Pb3Te2Br2 (C2/m, monoclinic) / Boltzmann transport at a constant relaxation time (r2SCAN's bands fitted to HSE06's, with spin-orbit coupling) / transport effective mass of holes for p = 10²⁰ cm⁻³ at 600 K 0.31 m_0 / Seebeck coefficient at 600 K and a hole concentration of 10²⁰ cm⁻³ in the constant relaxation time approximation 115 μV K⁻¹ / n-type power factor anisotropy at 600 K (best-axis peak over worst-axis value at the same doping) 2.2 / ratio of the maximum p-type power factor along the best axis to the worst-axis power factor at the same carrier concentration and 600 K 62.5 / Fermi surface complexity factor at 600 K for an electron concentration of 10²⁰ cm⁻³ 1.6 / complexity factor (p-type, 10²⁰ carriers/cm³, 600 K) 1.8